SrAu2In5 (space group Immm, No. 71) was studied in r2SCAN, where its permittivity at 633 nm (ε1) equals -18 and its permittivity at 633 nm (ε2) equals 29.

La2C2F (space group C2/c, No. 15) was studied in r2SCAN, where its reflectance (450 nm) equals 32 %, its reflectance (550 nm) equals 45 %, its reflectance (633 nm) equals 41 % and its reflectance (650 nm) equals 40 %.